DFT results

compound & space group & method & result \\
\hline
Bi$_2$BaCl$_8$ & C2/m & AM05 & volume of the unit cell (Z = 2) 578.5 Å³ \\
SrCa2GeS4 & P3m1 & r2SCAN & unit-cell volume (24 atoms) 582.7 Å³; volume per atom 24.28 Å³ \\